First-principles data

DFT-r2SCAN gives FeNiSn4 (P4/mcc, tetragonal) a convex hull distance ΔE_hull of 123 meV/atom, an E_coh per atom of 3.67 eV/atom, a DOS at the Fermi level of 0.31 per eV per atom, a band value of the electronic specific heat coefficient of 4.44 mJ/(mol K²), a calculated density of 8.58 g/cc and a formation energy with SOC of 0.057 eV/atom.
DFT-r2SCAN predicts that YRu2Ga2C (P4/mmm, tetragonal) has a convex hull distance ΔE_hull of 36 meV/atom, an E_coh per atom of 5.46 eV/atom, a DOS at the Fermi level of 0.51 per eV per atom, a band value of the electronic specific heat coefficient of 7.26 mJ/(mol K²) and a calculated density of 8.04 g/cc.
DFT-r2SCAN predicts that Ca6ZnIn3 (P21/m, monoclinic) has a convex hull distance ΔE_hull of 38 meV/atom, an E_coh per atom of 2.54 eV/atom, a DOS at the Fermi level of 0.33 per eV per atom, a band value of the electronic specific heat coefficient of 7.8 mJ/(mol K²) and a calculated density of 3.68 g/cc.
r²SCAN+rVV10 gives BaPtBi (C2/m, monoclinic) a convex hull distance ΔE_hull of 15 meV/atom, an E_coh per atom of 4.49 eV/atom, a DOS at the Fermi level of 0.48 per eV per atom, a band value of the electronic specific heat coefficient of 3.39 mJ/(mol K²), a calculated density of 9.74 g/cc and a formation energy with SOC of -0.808 eV/atom.
DFT-r2SCAN gives Ca3Rh2P2 (Pbcm, orthorhombic) a convex hull distance ΔE_hull of 0.0 meV/atom, an E_coh per atom of 4.51 eV/atom, a DOS at the Fermi level of 0.22 per eV per atom, a band value of the electronic specific heat coefficient of 3.57 mJ/(mol K²) and a calculated density of 4.65 g/cc.
r²SCAN+rVV10 predicts that Li3Y2PaTe6 (C2/m, monoclinic) has a convex hull distance ΔE_hull of 29 meV/atom, an E_coh per atom of 4.30 eV/atom, a DOS at the Fermi level of 0.48 per eV per atom, a band value of the electronic specific heat coefficient of 13.6 mJ/(mol K²), a calculated density of 5.79 g/cc and a formation energy with SOC of -1.341 eV/atom.
DFT-r2SCAN predicts that Hf4AuC2S (P-6m2, hexagonal) has a convex hull distance ΔE_hull of 36 meV/atom, an E_coh per atom of 7.01 eV/atom, a DOS at the Fermi level of 0.55 per eV per atom, a band value of the electronic specific heat coefficient of 10.32 mJ/(mol K²), a calculated density of 12.83 g/cc and a formation energy with SOC of -1.136 eV/atom.
DFT-r2SCAN gives Ta2NbMo8 (C2/m) a convex hull distance ΔE_hull of 26 meV/atom, an E_coh per atom of 6.23 eV/atom, a DOS at the Fermi level of 0.49 per eV per atom, a band value of the electronic specific heat coefficient of 12.6 mJ/(mol K²), a calculated density of 11.39 g/cc and a formation energy with SOC of -0.109 eV/atom.
DFT-r2SCAN predicts that CaCu4Al6 (P-6m2) has a convex hull distance ΔE_hull of 21 meV/atom, an E_coh per atom of 3.86 eV/atom, a DOS at the Fermi level of 0.27 per eV per atom, a band value of the electronic specific heat coefficient of 6.9 mJ/(mol K²) and a calculated density of 4.44 g/cc.
r²SCAN+rVV10 predicts that K2Hg2SbAs (P3m1, trigonal) has a convex hull distance ΔE_hull of 18 meV/atom, an E_coh per atom of 1.96 eV/atom, a DOS at the Fermi level of 0.07 per eV per atom, a band value of the electronic specific heat coefficient of 0.96 mJ/(mol K²), a calculated density of 5.99 g/cc and a formation energy with SOC of -0.453 eV/atom.
DFT-r2SCAN gives Sc2NiAl (P4/mmm, tetragonal) a convex hull distance ΔE_hull of 44 meV/atom, an E_coh per atom of 4.55 eV/atom, a DOS at the Fermi level of 0.55 per eV per atom, a band value of the electronic specific heat coefficient of 5.20 mJ/(mol K²) and a calculated density of 4.16 g/cc.
DFT-r2SCAN gives TcIr (P-6m2, hexagonal) a convex hull distance ΔE_hull of 92 meV/atom, an E_coh per atom of 6.92 eV/atom, a DOS at the Fermi level of 0.71 per eV per atom, a band value of the electronic specific heat coefficient of 3.34 mJ/(mol K²), a calculated density of 17.09 g/cc and a formation energy with SOC of -0.234 eV/atom.
DFT-r2SCAN gives Sr2Au4ZnGe3 (P-4m2, tetragonal) a convex hull distance ΔE_hull of 2 meV/atom, an E_coh per atom of 3.58 eV/atom, a DOS at the Fermi level of 0.42 per eV per atom, a band value of the electronic specific heat coefficient of 10.0 mJ/(mol K²), a calculated density of 9.73 g/cc and a formation energy with SOC of -0.556 eV/atom.
DFT-r2SCAN gives GdNi2Sn2 (P4/nmm, tetragonal) a convex hull distance ΔE_hull of 0.0 meV/atom, an E_coh per atom of 4.47 eV/atom, a DOS at the Fermi level of 0.47 per eV per atom, a band value of the electronic specific heat coefficient of 5.50 mJ/(mol K²), a calculated density of 8.83 g/cc and a formation energy with SOC of -0.496 eV/atom.
DFT-r2SCAN gives Y17Al12 (I-43m, cubic) a convex hull distance ΔE_hull of 98 meV/atom, an E_coh per atom of 4.21 eV/atom, a DOS at the Fermi level of 0.52 per eV per atom, a band value of the electronic specific heat coefficient of 36.0 mJ/(mol K²) and a calculated density of 4.30 g/cc.
DFT-r2SCAN gives NiPtCuGa (F-43m, cubic) a convex hull distance ΔE_hull of 36 meV/atom, an E_coh per atom of 4.62 eV/atom, a DOS at the Fermi level of 0.52 per eV per atom, a band value of the electronic specific heat coefficient of 4.92 mJ/(mol K²), a calculated density of 12.58 g/cc and a formation energy with SOC of -0.344 eV/atom.
DFT-r2SCAN gives MnAu2Zn (P4/mmm) a convex hull distance ΔE_hull of 1 meV/atom, an E_coh per atom of 3.17 eV/atom, a DOS at the Fermi level of 0.29 per eV per atom, a band value of the electronic specific heat coefficient of 2.76 mJ/(mol K²), a calculated density of 13.31 g/cc and a formation energy with SOC of -0.301 eV/atom.
DFT-r2SCAN predicts that W3Rh5 (Cmmm) has a convex hull distance ΔE_hull of 86 meV/atom, an E_coh per atom of 6.55 eV/atom, a DOS at the Fermi level of 0.79 per eV per atom, a band value of the electronic specific heat coefficient of 14.88 mJ/(mol K²), a calculated density of 15.38 g/cc and a formation energy with SOC of -0.152 eV/atom.
DFT-r2SCAN gives EuAuCd (Pnma) a convex hull distance ΔE_hull of 0.0 meV/atom, an E_coh per atom of 2.91 eV/atom, a DOS at the Fermi level of 0.70 per eV per atom, a band value of the electronic specific heat coefficient of 4.92 mJ/(mol K²), a calculated density of 10.3 g/cc and a formation energy with SOC of -0.694 eV/atom.
DFT-r2SCAN gives NdAg2Ge2 (I4/mmm, tetragonal) a convex hull distance ΔE_hull of 0.0 meV/atom, a DOS at the Fermi level of 0.21 per eV per atom, a band value of the electronic specific heat coefficient of 2.45 mJ/(mol K²) and a calculated density of 8.27 g/cc.
DFT-r2SCAN gives Y3Ag2Ga (P4/mmm) a convex hull distance ΔE_hull of 27 meV/atom, an E_coh per atom of 3.93 eV/atom, a DOS at the Fermi level of 0.55 per eV per atom, a band value of the electronic specific heat coefficient of 7.86 mJ/(mol K²) and a calculated density of 6.51 g/cc.
r²SCAN+rVV10 gives La7AsBr12 (R-3) a convex hull distance ΔE_hull of 38 meV/atom, an E_coh per atom of 4.56 eV/atom, a DOS at the Fermi level of 0.26 per eV per atom, a band value of the electronic specific heat coefficient of 12.2 mJ/(mol K²) and a calculated density of 4.81 g/cc.
DFT-r2SCAN predicts that ZnCr3(SO4)6 (R3, rhombohedral) has a convex hull distance ΔE_hull of 12 meV/atom, an E_coh per atom of 4.51 eV/atom, a DOS at the Fermi level of 0.21 per eV per atom, a band value of the electronic specific heat coefficient of 16.7 mJ/(mol K²) and a calculated density of 3.13 g/cc.
DFT-r2SCAN gives Ti2RhIr5 (Amm2) a convex hull distance ΔE_hull of 48 meV/atom, an E_coh per atom of 7.02 eV/atom, a DOS at the Fermi level of 0.70 per eV per atom, a band value of the electronic specific heat coefficient of 13.28 mJ/(mol K²), a calculated density of 16.87 g/cc and a formation energy with SOC of -0.715 eV/atom.
DFT-r2SCAN gives NiRh3In4 (I4/mmm, tetragonal) a convex hull distance ΔE_hull of 50 meV/atom, an E_coh per atom of 4.22 eV/atom, a DOS at the Fermi level of 0.53 per eV per atom, a band value of the electronic specific heat coefficient of 10.00 mJ/(mol K²) and a calculated density of 10.6 g/cc.
DFT-r2SCAN predicts that ScHfPd2 (Fm-3m) has a convex hull distance ΔE_hull of 51 meV/atom, an E_coh per atom of 5.39 eV/atom, a DOS at the Fermi level of 0.84 per eV per atom, a band value of the electronic specific heat coefficient of 7.92 mJ/(mol K²), a calculated density of 10.05 g/cc and a formation energy with SOC of -0.746 eV/atom.
DFT-r2SCAN gives Sc3Pd4In2 (P-3m1, trigonal) a convex hull distance ΔE_hull of 61 meV/atom, an E_coh per atom of 4.51 eV/atom, a DOS at the Fermi level of 0.61 per eV per atom, a band value of the electronic specific heat coefficient of 12.87 mJ/(mol K²) and a calculated density of 8.09 g/cc.
DFT-r2SCAN gives La2Ni3 (Cmce, orthorhombic) a convex hull distance ΔE_hull of 3 meV/atom, an E_coh per atom of 4.63 eV/atom, a DOS at the Fermi level of 0.84 per eV per atom, a band value of the electronic specific heat coefficient of 9.90 mJ/(mol K²) and a calculated density of 7.95 g/cc.
DFT-r2SCAN gives Co2As (Fm-3m, cubic) a convex hull distance ΔE_hull of 156 meV/atom, an E_coh per atom of 4.09 eV/atom, a DOS at the Fermi level of 0.51 per eV per atom, a band value of the electronic specific heat coefficient of 3.60 mJ/(mol K²) and a calculated density of 8.47 g/cc. Measurements on Co2As (phase not stated) find a density of 8.28 g/cm³.
r²SCAN+rVV10 gives Ca5YTe6 (C2/m, monoclinic) a convex hull distance ΔE_hull of 17 meV/atom, an E_coh per atom of 4.39 eV/atom, a DOS at the Fermi level of 0.24 per eV per atom, a band value of the electronic specific heat coefficient of 6.6 mJ/(mol K²), a calculated density of 4.68 g/cc and a formation energy with SOC of -1.843 eV/atom.
DFT-r2SCAN predicts that Li2UZr2S6 (C2/m, monoclinic) has a convex hull distance ΔE_hull of 50 meV/atom, an E_coh per atom of 5.19 eV/atom, a DOS at the Fermi level of 0.35 per eV per atom, a band value of the electronic specific heat coefficient of 8.9 mJ/(mol K²), a calculated density of 4.57 g/cc and a formation energy with SOC of -1.759 eV/atom.
DFT-r2SCAN gives FePd4Cu4 (I4/mmm, tetragonal) a convex hull distance ΔE_hull of 41 meV/atom, an E_coh per atom of 4.18 eV/atom, a DOS at the Fermi level of 0.36 per eV per atom, a band value of the electronic specific heat coefficient of 7.65 mJ/(mol K²) and a calculated density of 10.29 g/cc.